Simulation summary

Crystal	Space group	Method	Density ρ [g/cm3]	Cohesion energy [eV atom⁻¹]	Total density of states (TDOS) at E_F [per eV per atom]
Ta2NiAs	P21/m	r2SCAN	13.59	6.28	0.47